Simulation summary

At the r²SCAN level, Ca$_4$TlPb$_3$ in P4/mmm, No. 123 shows a unit cell volume of 238.3 Å³ and a number of atoms in the cell of 8. At the GGA-PBEsol level, Rh2Cu in Pmmn shows a unit cell volume (12 atoms) of 155.0 Å³. According to HSE12s, VTaGe in I4/mmm, No. 139 has a unit cell volume of 191.3 Å³ and a number of formula units Z of 4. At the DFT-LDA level, ZrPtSi2 in Pmma shows a unit cell volume (Z = 2) of 127.1 Å³. At the r²SCAN+rVV10 level, Rb2LiGaCl6 in P-3m1 shows a unit cell volume (10 atoms) of 246.5 Å³. At the r²SCAN level, yttrium chromate(VI) in C222, No. 21 shows a unit cell volume of 563.0 Å³ and a number of atoms in the cell of 34. According to SCAN, VRhSn in F-43m has a unit cell volume (12 atoms) of 214.4 Å³ and a volume per atom of 17.87 Å³. At the r²SCAN+U level, Na2SrCo(PO4)2 in P21/c shows a unit cell volume of 652.4 Å³, a number of atoms in the cell of 56 and a volume per atom of 11.65 Å³. At the GGA-PBEsol level, Ta$_5$Nb$_4$Pt in P4/mmm, No. 123 shows a unit cell volume (10 atoms) of 173.3 Å³. According to r²SCAN, MgInSi in P21/c has a unit cell volume (Z = 24) of 1598 Å³. According to GGA-PBEsol, IrCoSi$_2$ in P2$_1$, No. 4 has a unit cell volume (8 atoms) of 96.28 Å³. According to HSE, CuSbN$_2$ in I$\bar{4}$2d, No. 122 has a unit cell volume (Z = 4) of 214.0 Å³. According to SevenNet-l3i5 (machine-learned potential), ScIn$_2$Se$_4$ in Imma, No. 74 has a unit cell volume (Z = 4) of 781.5 Å³. According to DFT-LDA, ordered PbSi$_{0.25}$Ge$_{0.75}$ in R3m, No. 160 has a unit cell volume (hexagonal axes, 24 atoms) of 673.5 Å³ and a volume per atom of 28.06 Å³. At the r²SCAN+U level, CaV$_2$O$_5$ in Pmmn, No. 59 shows a unit cell volume (16 atoms) of 200.0 Å³ and a volume per atom of 12.50 Å³. According to GFN1-xTB (tight binding), wurtzite BAs in P63mc has a unit cell volume (4 atoms) of 52.26 Å³. According to N12, In$_2$PBi in R3m, No. 160 has a unit cell volume (hexagonal axes) of 753.0 Å³ and a number of formula units Z of 6. According to r²SCAN, La$_3$Cu$_2$Li$_4$ in C2/m, No. 12 has a unit cell volume (Z = 2) of 448.3 Å³ and a volume per atom of 24.91 Å³. According to GGA-PBE, MgZnTe$_2$ in P4/mmm, No. 123 has a unit cell volume of 101.8 Å³ and a number of formula units Z of 1. According to r²SCAN, terbium titanium nitride (TbTi4N6) in C2/m has a unit cell volume of 251.7 Å³, a number of atoms in the cell of 22 and a volume per atom of 11.44 Å³. At the rev-vdW-DF2 level, antimony selenide bromide in Pnma, No. 62 shows a unit cell volume of 346.8 Å³ and a number of atoms in the cell of 12. At the r²SCAN level, Ag2HgGeTeS3 in P1 shows a unit cell volume of 199.9 Å³, a number of atoms in the cell of 8 and a volume per atom of 24.99 Å³. At the r²SCAN level, CaCu$_6$Si$_2$ in P4/mmm, No. 123 shows a unit cell volume (Z = 1) of 126.5 Å³ and a volume per atom of 14.06 Å³. At the r²SCANh level, Fr$_2$SiS$_3$ in P4$_2$/m, No. 84 shows a unit cell volume of 896.9 Å³, a number of formula units Z of 4 and a volume per atom of 37.37 Å³.